Computed values

r²SCAN run on Ba2MoN2 (P-6) finished: ΔE_f = -0.62 eV per atom
MS-PBEl run on TiAuAl2 (P4/mmm) finished: ΔE_f = -0.60 eV per atom